- Cs13Fe17O32 (cesium iron oxide) in I-4: r2SCAN+U unit cell volume (Z = 2) 2236 Å³
- BaSr2CaMg4Co4Ga8 in I4/mmm: r²SCAN conventional cell volume (40 atoms) 820.5 Å³